crystal & system & theory & remark & lattice thermal conductivity (a) [W/(m K)] & lattice thermal conductivity (b) [W/(m K)] & lattice thermal conductivity (c) [W/(m K)] \\
\hline
D0a TaNi3 & 300 K & DFT (r2SCAN) & metallic, and in good metals electrons carry most of the heat; the lattice part leaves out scattering by electrons, so may be too high & 9.4 & 11 & 7.8 \\